Q: What does DFT (r2SCAN) give for BaPd3Sb2 [C2/m]?
A: The barium electric field gradient (V_zz) is -5.37 ×10²¹ V/m², the EFG asymmetry (Ba) is 0.08, the absolute value of eQV_zz/h at the barium nucleus is 30.7 MHz and the maximum barium nuclear quadrupole resonance (NQR) frequency is 15.3 MHz.

Q: What does r2SCAN+rVV10 give for C₁₀H₈Br₂CuI₂N₂ [C2/c]?
A: The bromine electric field gradient (V_zz) is 28.0 ×10²¹ V/m², the EFG asymmetry (Br) is 0.05, the absolute value of eQV_zz/h at the bromine nucleus is 209 MHz and the maximum bromine nuclear quadrupole resonance (NQR) frequency is 105 MHz.

Q: What does r2SCAN+U give for Na₂NiRhO₄ [P2/m]?
A: The nickel electric field gradient (V_zz) is 0.94 ×10²¹ V/m², the EFG asymmetry (Ni) is 0.61, the absolute value of eQV_zz/h at the nickel nucleus is 3.66 MHz, the maximum nickel nuclear quadrupole resonance (NQR) frequency is 1.94 MHz, the rhodium electric field gradient (V_zz) is -6.22 ×10²¹ V/m² and the EFG asymmetry (Rh) is 0.51.

Task: estimate the DFT (r2SCAN) result for ZrTaGa [Fmmm].
Answer: zirconium electric field gradient (V_zz) 9.40 ×10²¹ V/m², EFG asymmetry (Zr) 0.34, absolute value of eQV_zz/h at the zirconium nucleus 40.0 MHz, maximum zirconium nuclear quadrupole resonance (NQR) frequency 11.7 MHz, tantalum electric field gradient (V_zz) -4.85 ×10²¹ V/m² and EFG asymmetry (Ta) 0.20

Q: What does DFT (r2SCAN) give for Rh2Cd5 [Pbam]?
A: The rhodium electric field gradient (V_zz) is -2.87 ×10²¹ V/m² and the EFG asymmetry (Rh) is 0.83.

Task: estimate the DFT (r2SCAN) result for LaZn10Al2 [Fmmm].
Answer: lanthanum electric field gradient (V_zz) 2.30 ×10²¹ V/m², EFG asymmetry (La) 0.82, absolute value of eQV_zz/h at the lanthanum nucleus 11.4 MHz, maximum lanthanum nuclear quadrupole resonance (NQR) frequency 2.28 MHz, aluminum electric field gradient (V_zz) 0.78 ×10²¹ V/m² and EFG asymmetry (Al) 0.91

Q: What does DFT (r2SCAN) give for WIrB₄ [P6̄m2]?
A: The tungsten electric field gradient (V_zz) is -29.7 ×10²¹ V/m² and the EFG asymmetry (W) is 0.00.

Task: estimate the DFT (r2SCAN) result for Ca₃Pd₂In₂ [Pbcm].
Answer: palladium electric field gradient (V_zz) 9.79 ×10²¹ V/m², EFG asymmetry (Pd) 0.69, absolute value of eQV_zz/h at the palladium nucleus 156 MHz and maximum palladium nuclear quadrupole resonance (NQR) frequency 43.5 MHz

Task: estimate the DFT (r2SCAN) result for Hf₂CAs [R3m].
Answer: carbon electric field gradient (V_zz) 0.08 ×10²¹ V/m², EFG asymmetry (C) 0.00, arsenic electric field gradient (V_zz) -1.83 ×10²¹ V/m², EFG asymmetry (As) 0.00, absolute value of eQV_zz/h at the arsenic nucleus 13.7 MHz and maximum arsenic nuclear quadrupole resonance (NQR) frequency 6.87 MHz

Q: What does DFT (r2SCAN) give for Cr3SiB4 [Pmmm]?
A: The silicon electric field gradient (V_zz) is -1.17 ×10²¹ V/m² and the EFG asymmetry (Si) is 0.43.

Q: What does DFT (r2SCAN) give for NaAcCd₂O₄ [I4/mmm]?
A: The sodium electric field gradient (V_zz) is -0.63 ×10²¹ V/m², the EFG asymmetry (Na) is 0.00, the absolute value of eQV_zz/h at the sodium nucleus is 1.57 MHz, the maximum sodium nuclear quadrupole resonance (NQR) frequency is 0.787 MHz, the cadmium electric field gradient (V_zz) is -0.59 ×10²¹ V/m² and the EFG asymmetry (Cd) is 0.00.

Q: What does DFT (r2SCAN) give for AgTaS₂ [P6₃/mmc]?
A: The sulfur electric field gradient (V_zz) is 4.24 ×10²¹ V/m², the EFG asymmetry (S) is 0.00, the absolute value of eQV_zz/h at the sulfur nucleus is 7.11 MHz and the maximum sulfur nuclear quadrupole resonance (NQR) frequency is 3.56 MHz.

Task: estimate the DFT (r2SCAN) result for MgFeB4 [Pbam].
Answer: magnesium electric field gradient (V_zz) -0.47 ×10²¹ V/m², EFG asymmetry (Mg) 0.08, absolute value of eQV_zz/h at the magnesium nucleus 2.25 MHz, maximum magnesium nuclear quadrupole resonance (NQR) frequency 0.673 MHz, iron electric field gradient (V_zz) -3.84 ×10²¹ V/m² and EFG asymmetry (Fe) 0.72

Task: estimate the r2SCAN+U result for CuZnF₄ [C2/c].
Answer: copper electric field gradient (V_zz) -18.7 ×10²¹ V/m², EFG asymmetry (Cu) 0.08, absolute value of eQV_zz/h at the copper nucleus 99.6 MHz, maximum copper nuclear quadrupole resonance (NQR) frequency 49.9 MHz, zinc electric field gradient (V_zz) -3.37 ×10²¹ V/m² and EFG asymmetry (Zn) 0.56

Q: What does r2SCAN+rVV10 give for CsTlGeI4 [I4mm]?
A: The cesium electric field gradient (V_zz) is -0.56 ×10²¹ V/m², the EFG asymmetry (Cs) is 0.00, the absolute value of eQV_zz/h at the cesium nucleus is 0.047 MHz, the maximum cesium nuclear quadrupole resonance (NQR) frequency is 0.010 MHz, the thallium electric field gradient (V_zz) is -14.3 ×10²¹ V/m² and the EFG asymmetry (Tl) is 0.00.

Task: estimate the r2SCAN+rVV10 result for C₆H₁₄Ge₃N₂O₆ [P2₁2₁2].
Answer: nitrogen electric field gradient (V_zz) -5.94 ×10²¹ V/m², EFG asymmetry (N) 0.52, absolute value of eQV_zz/h at the nitrogen nucleus 2.93 MHz and maximum nitrogen nuclear quadrupole resonance (NQR) frequency 2.58 MHz

Task: estimate the r2SCAN+rVV10 result for BaHI₂ [C2/m].
Answer: barium electric field gradient (V_zz) 4.26 ×10²¹ V/m², EFG asymmetry (Ba) 0.07, absolute value of eQV_zz/h at the barium nucleus 24.3 MHz, maximum barium nuclear quadrupole resonance (NQR) frequency 12.2 MHz, hydrogen electric field gradient (V_zz) 2.98 ×10²¹ V/m² and EFG asymmetry (H) 0.08

Task: estimate the r2SCAN+rVV10 result for NaCa₂LaSe₄ [P2/m].
Answer: sodium electric field gradient (V_zz) 0.041 ×10²¹ V/m², EFG asymmetry (Na) 0.78, absolute value of eQV_zz/h at the sodium nucleus 0.102 MHz, maximum sodium nuclear quadrupole resonance (NQR) frequency 0.056 MHz, lanthanum electric field gradient (V_zz) -5.65 ×10²¹ V/m² and EFG asymmetry (La) 0.05

Q: What does r2SCAN+rVV10 give for ReBr₅ [P1̄]?
A: The rhenium electric field gradient (V_zz) is -10.1 ×10²¹ V/m², the EFG asymmetry (Re) is 0.58, the absolute value of eQV_zz/h at the rhenium nucleus is 472 MHz and the maximum rhenium nuclear quadrupole resonance (NQR) frequency is 134 MHz.

Task: estimate the DFT (r2SCAN) result for Ti₄V₂C₃S₃ [C2/c].
Answer: vanadium electric field gradient (V_zz) 1.77 ×10²¹ V/m², EFG asymmetry (V) 0.49, absolute value of eQV_zz/h at the vanadium nucleus 2.22 MHz and maximum vanadium nuclear quadrupole resonance (NQR) frequency 0.464 MHz

Task: estimate the DFT (r2SCAN) result for Sc2NiGe [P21/m].
Answer: nickel electric field gradient (V_zz) 6.33 ×10²¹ V/m², EFG asymmetry (Ni) 0.17, absolute value of eQV_zz/h at the nickel nucleus 24.8 MHz, maximum nickel nuclear quadrupole resonance (NQR) frequency 12.5 MHz, germanium electric field gradient (V_zz) 5.46 ×10²¹ V/m² and EFG asymmetry (Ge) 0.41

Task: estimate the r2SCAN+rVV10 result for RbCuTiTe₂Se [P2₁/m].
Answer: rubidium electric field gradient (V_zz) -3.23 ×10²¹ V/m², EFG asymmetry (Rb) 0.57, absolute value of eQV_zz/h at the rubidium nucleus 10.4 MHz, maximum rubidium nuclear quadrupole resonance (NQR) frequency 5.49 MHz, copper electric field gradient (V_zz) 0.36 ×10²¹ V/m² and EFG asymmetry (Cu) 0.91

Q: What does DFT (r2SCAN) give for CsAgTiO₃ [C2/c]?
A: The cesium electric field gradient (V_zz) is -13.2 ×10²¹ V/m², the EFG asymmetry (Cs) is 0.07, the absolute value of eQV_zz/h at the cesium nucleus is 1.09 MHz, the maximum cesium nuclear quadrupole resonance (NQR) frequency is 0.234 MHz, the silver electric field gradient (V_zz) is -20.8 ×10²¹ V/m² and the EFG asymmetry (Ag) is 0.32.

Q: What does DFT (r2SCAN) give for EuAl₄S₇ [Pmn2₁]?
A: The europium electric field gradient (V_zz) is -6.67 ×10²¹ V/m², the EFG asymmetry (Eu) is 0.03, the absolute value of eQV_zz/h at the europium nucleus is 146 MHz and the maximum europium nuclear quadrupole resonance (NQR) frequency is 43.7 MHz.

Q: What does r2SCAN+rVV10 give for PbGa₂HfCl₈ [P2/m]?
A: The lead electric field gradient (V_zz) is 15.8 ×10²¹ V/m², the EFG asymmetry (Pb) is 0.82, the gallium electric field gradient (V_zz) is 4.45 ×10²¹ V/m², the EFG asymmetry (Ga) is 0.43, the absolute value of eQV_zz/h at the gallium nucleus is 18.4 MHz and the maximum gallium nuclear quadrupole resonance (NQR) frequency is 9.47 MHz.

Task: estimate the DFT (r2SCAN) result for RbSr(CO3)F [P-6m2].
Answer: rubidium electric field gradient (V_zz) -4.87 ×10²¹ V/m², EFG asymmetry (Rb) 0.00, absolute value of eQV_zz/h at the rubidium nucleus 15.7 MHz, maximum rubidium nuclear quadrupole resonance (NQR) frequency 7.85 MHz, strontium electric field gradient (V_zz) -1.67 ×10²¹ V/m² and EFG asymmetry (Sr) 0.00

Task: estimate the DFT (r2SCAN) result for Pd₅Pt₄Ge₄ [I4/m].
Answer: germanium electric field gradient (V_zz) 7.36 ×10²¹ V/m², EFG asymmetry (Ge) 0.19, absolute value of eQV_zz/h at the germanium nucleus 34.9 MHz and maximum germanium nuclear quadrupole resonance (NQR) frequency 5.79 MHz

Task: estimate the r2SCAN+rVV10 result for TlSbCl₆ [C2/c].
Answer: thallium electric field gradient (V_zz) -1.10 ×10²¹ V/m², EFG asymmetry (Tl) 0.00, antimony electric field gradient (V_zz) 1.25 ×10²¹ V/m², EFG asymmetry (Sb) 0.13, absolute value of eQV_zz/h at the antimony nucleus 16.4 MHz and maximum antimony nuclear quadrupole resonance (NQR) frequency 4.90 MHz

Task: estimate the DFT (r2SCAN) result for SrScPO [Pmc21].
Answer: strontium electric field gradient (V_zz) -3.85 ×10²¹ V/m², EFG asymmetry (Sr) 0.54, absolute value of eQV_zz/h at the strontium nucleus 28.4 MHz, maximum strontium nuclear quadrupole resonance (NQR) frequency 4.62 MHz, scandium electric field gradient (V_zz) -4.68 ×10²¹ V/m² and EFG asymmetry (Sc) 0.98

Q: What does r2SCAN+rVV10 give for YAgTeS [R3̄m]?
A: The sulfur electric field gradient (V_zz) is -1.17 ×10²¹ V/m², the EFG asymmetry (S) is 0.00, the absolute value of eQV_zz/h at the sulfur nucleus is 1.96 MHz and the maximum sulfur nuclear quadrupole resonance (NQR) frequency is 0.978 MHz.

Q: What does r2SCAN+rVV10 give for Ba₄P₂Se [I4₁/amd]?
A: The selenium electric field gradient (V_zz) is 4.62 ×10²¹ V/m² and the EFG asymmetry (Se) is 0.00.

Q: What does r2SCAN+rVV10 give for CsAgHfBr₆ [P3̄1c]?
A: The hafnium electric field gradient (V_zz) is -1.71 ×10²¹ V/m², the EFG asymmetry (Hf) is 0.00, the absolute value of eQV_zz/h at the hafnium nucleus is 139 MHz, the maximum hafnium nuclear quadrupole resonance (NQR) frequency is 29.8 MHz, the bromine electric field gradient (V_zz) is 13.7 ×10²¹ V/m² and the EFG asymmetry (Br) is 0.66.